Simulation summary

crystal & symmetry & functional & result \\
\hline
trigonal CsRb$_{2}$I$_{3}$ & P$\bar{3}$m1 & LDA & unit-cell volume (6 atoms) 281.2 Å³ \\
orthorhombic Ca$_{3}$SbAs & Pnma & r2SCAN & volume of the unit cell 591.0 Å³; number of atoms in the cell 20; volume per atom 29.55 Å³ \\
ZrTa2Ga9 & C2/m & SevenNet-0 (machine-learned potential) & conventional cell volume 398.6 Å³; number of atoms in the cell 24 \\
SnGe2O6 & C2/c & PBEsol & cell volume V 480.8 Å³; number of formula units Z 4 \\
cubic Ca$_{8}$Pd & Fm$\bar{3}$m & PBEsol & unit cell volume (Z = 4) 1356 Å³ \\
cubic Cu$_{4}$SnBi & F$\bar{4}$3m & WC & unit cell volume (24 atoms) 386.0 Å³; volume per atom 16.08 Å³ \\
PdSn & Pnma & PBEsol & unit-cell volume 151.6 Å³; number of atoms in the cell 8; volume per atom 18.95 Å³ \\
tetragonal TlAuAs$_{2}$ & P4/mmm & r2SCAN & unit cell volume 93.54 Å³; number of atoms in the cell 4; volume per atom 23.38 Å³ \\
Li8B18O & C2/m & r2SCAN & unit-cell volume 478.4 Å³; number of atoms in the cell 54; volume per atom 8.860 Å³ \\
alpha-aluminum & - & r2SCAN+SOC & unit cell volume 63.72 Å³; number of atoms in the cell 4 \\
cubic TaCu$_{2}$ & Fd$\bar{3}$m & OFR2 & unit cell volume 319.2 Å³; number of formula units Z 8 \\
rhombohedral SnZnS$_{2}$ & R$\bar{3}$m & LDA & volume of the unit cell (hexagonal axes, Z = 3) 229.1 Å³ \\
Ag2HgSiSe4 & I-42m & r2SCAN & cell volume V (Z = 2) 413.9 Å³ \\
monoclinic ordered PbS$_{0.5}$Se$_{0.5}$ & C2/m & LDA & unit cell volume 418.8 Å³; number of atoms in the cell 16 \\
monoclinic La$_{3}$Mg$_{7}$In$_{4}$ & C2/m & r2SCAN & conventional cell volume (28 atoms) 739.2 Å³ \\
fcc gadolinium & - & r2SCAN & cell volume V (4 atoms) 130.9 Å³ \\
orthorhombic Zn$_{2}$SSe & Pmn2$_{1}$ & PET-OMAD-S (machine-learned potential) & unit cell volume 165.9 Å³; number of formula units Z 2 \\
orthorhombic CdCO$_{3}$ (cadmium carbonate) & Pnma & r2SCAN & unit-cell volume (20 atoms) 238.5 Å³; volume per atom 11.92 Å³ \\
tetragonal LaFeSiH & P4/nmm & PBEsol & volume of the unit cell (Z = 2) 123.6 Å³ \\
trigonal Sn$_{2}$CGe & P3m1 & PBE & unit cell volume 90.40 Å³; number of formula units Z 1 \\
DyNi2Si2 & I4/mmm & r2SCAN & unit-cell volume 147.1 Å³; number of formula units Z 2 \\
CuHgSeI & Pna21 & r2SCAN+rVV10 & conventional cell volume 441.4 Å³; number of formula units Z 4; volume per atom 27.59 Å³ \\
tetragonal HgRh$_{2}$NiC & P4/mmm & MACE-MPA-0 (machine-learned potential) & cell volume V (5 atoms) 65.37 Å³ \\
monoclinic C$_{18}$H$_{14}$F$_{4}$I$_{2}$N$_{4}$ & C2/m & r2SCAN+rVV10 & volume of the conventional unit cell 894.6 Å³; number of formula units Z 2 \\
Mg4HgO5 & Immm & PBE+D3 & volume of the conventional unit cell (20 atoms) 212.1 Å³ \\
SrAlH3 & P21/m & HSE06 & unit cell volume (10 atoms) 142.8 Å³ \\
cubic K$_{2}$MnI$_{6}$ & Fm$\bar{3}$m & r2SCAN & volume of the conventional unit cell 1417 Å³; number of atoms in the cell 36 \\
RhZn5 & Cmmm & r2SCAN & cell volume (12 atoms) 163.7 Å³ \\
orthorhombic TaWMo & Fmm2 & r2SCAN+rVV10 & volume of the unit cell 195.2 Å³; number of atoms in the cell 12 \\
cubic LiYPdSi & F$\bar{4}$3m & LDA & unit-cell volume 252.9 Å³; number of formula units Z 4 \\
orthorhombic RuIrCu$_{2}$Al$_{5}$ & Pmm2 & PBEsol & conventional cell volume (Z = 1) 145.3 Å³; volume per atom 16.14 Å³ \\
orthorhombic Ba2SiO4 & Pnma & r2SCANh & volume of the unit cell (Z = 4) 445.2 Å³ \\